According to r2SCAN, Hf$_2$ON$_2$ (P1, triclinic) has an energy above hull (E$_{hull}$) of 0.0 meV per atom, an E$_{coh}$ per atom of 7.50 eV/atom, a D$_{calc}$ of 10.49 g/cm3 and a heat of formation with spin-orbit effects included of -2.465 eV/atom. According to r2SCAN, ScHfMo$_4$ (F$\bar{4}$3m, cubic) has a G-modulus of 61.7 GPa, a Young's modulus of 167 GPa, a ν of 0.35, a D$_{calc}$ of 9.35 g/cm3, a bulk modulus B of 186 GPa and an A^U of 0.15. At the mBEEF level, Ba2RuPbS6 (P4/mmm) (at 3 GPa) (remark: doubtful) shows a spin polarisation near the Fermi level of -55.52 %. According to HSE06+D3, C$_6$H$_{11}$NSe$_5$ (P1, triclinic) has a distance from hydrogen to the furthest atom in its first coordination sphere of 1.493 Å. According to r2SCAN + spin-orbit coupling, hole transport in BaLaCuTeS$_2$ (Cmcm, orthorhombic) (remark: The undoped crystal's own electrons and holes change the coefficient by 10 μV/K or more up to 10¹⁸ per cm³ at 900 K, and the second set's often at heavier doping and lower temperature too. Those values hang on the gap, and on giving electrons and holes the same relaxation time. r2SCAN usually makes a gap too narrow. HSE06 gives these bands a gap of 1.60 eV) has a maximum power factor divided by relaxation time at 300 K of 8.7 ×10¹⁰ W/(m K² s), a maximum power factor divided by relaxation time at 600 K of 16 ×10¹⁰ W/(m K² s) and a maximum power factor divided by relaxation time at 900 K of 22 ×10¹⁰ W/(m K² s). At the r2SCAN+rVV10 level, Rb$_2$AuCdO (P2$_1$/m, monoclinic) shows a volume-specific absorption cross-section σ$_{abs}$/V of a small sphere in H₂O (400–700 nm) of 22 μm²/μm³ and a volume-specific absorption cross-section σ$_{abs}$/V of a small sphere in H₂O (700–1350 nm) of 6.7 μm²/μm³. According to r2SCAN+U, InCrO$_4$ (Cmcm, orthorhombic) has a Pugh's ratio B/G of 2.02, a speed of sound (longitudinal) of 5.31 km s⁻¹, a transverse acoustic velocity of 2.90 km s⁻¹, a v$_m$ of 3.23 km s⁻¹, a Debye temperature of 408 K and a κ$_{ph}$,min of 1.1 W m-1 K-1. According to r2SCAN, the (111) face of Cu$_7$Si (Fm$\bar{3}$m, cubic) (Cu$_3$Si termination above 4 Cu and, on the other side, 4 Cu termination above Cu$_3$Si) has an average surface energy of the two slab faces of 1.43 J m-2 and a mean tensile surface stress averaged over in-plane directions of 2.6 N/m. According to r2SCAN+rVV10 and r2SCAN, UO$_2$(OH)$_2$ (Cmce, orthorhombic) has a strongest infrared line wavenumber of 3460 cm-1, an integrated molar absorption coefficient of the strongest IR band of 3735 km/mol, a total intensity of the IR-active modes of 6958 km/mol and a highest polar LO phonon frequency of 3561 cm-1. According to r2SCAN, V2WRu (P4/mmm) has a free-carrier plasma energy without interband screening of 4.73 eV, a minimum principal-axis bare plasma energy ħω_p,min of 4.66 eV, a lowest plasmon energy of 11.90 eV, a plasmonic FOM (−Re ε/Im ε) at 633 nm of 0.04, a total solar absorptance of an opaque surface of 34 % and a visible light transmittance of a 10 nm film of 12 %. According to HSE06, defect chalcopyrite ZnIn$_2$Te$_4$ has a hole Fermi surface complexity factor (HSE06) of 1.0, a hole mass m$_h$ along the lowest-mass direction with the HSE06 hybrid functional of 0.51 m0, a HSE06 hole effective mass along the heaviest direction of 0.55 m0, a smallest HSE06 direct gap between the top two valence bands near the band edge of 0.04 eV, an assured valence-band Fermi surface complexity factor N$_v$*K* from HSE06 of 1.0 and an assured hole density-of-states effective mass (HSE06) of 0.53 m0. According to r2SCAN, CaNb2O6 (P21/c) has a B$_0$ of 129 GPa. According to HSE06, RbTlMgBr6 (P312) has a calculated smallest direct band-gap energy E$_g$,dir of 2.70 eV, a calculated band gap with SOC of 2.55 eV and a calculated smallest same-k valence-to-conduction gap with SOC of 2.57 eV. At the r2SCAN level, the (31-1) surface of TaBeGa (C2/m) shows a surface energy σ of 2.17 J m-2. According to r2SCAN+rVV10, Ca(001) on Sc2O3(110) (bixbyite structure) (remark: this method failed a lab check: a work of adhesion's change between two substrates) has a W$_{sep}$ of 1.19 J m-2, a work of adhesion (limited to the metal's work of cohesion) of 1.10 J m-2 and an angle of contact of 0 deg. At the HSE06 level, Cd$_2$LaPt (Cmcm, orthorhombic) shows a formation energy from the elements of -0.79 eV/atom.